First-principles data

1. Au2Cu3 in I4/mmm, at 3 GPa: DFT-r2SCAN (remark: without LO-TO splitting) highest-frequency Γ mode without LO–TO splitting 212 cm^-1
2. Cs2TcF6 in P-3m1, [1-100], [0001] shear strain component = +2.25%: DFT-r2SCAN total energy per atom referenced to zero strain 0.421 meV per atom, stress in shear 0.309 GPa
3. SRO in P63mc: DFT-r2SCAN size of the Ru NMR quadrupolar coupling C_Q 114 MHz, highest Ru NQR frequency 34.3 MHz, V_zz(O) -6.71 ×10²¹ V/m², EFG asymmetry parameter η at the O site 0.52, size of the O NMR quadrupolar coupling C_Q 4.16 MHz, highest O NQR frequency 1.19 MHz
4. a-Al0.72Zr0.28O1.64: r2SCAN+rVV10 (remark: a learned potential made the glass; this method failed its lab check; its conductivities tend to be low) κ_AF(600 K) 1.50 W m-1 K-1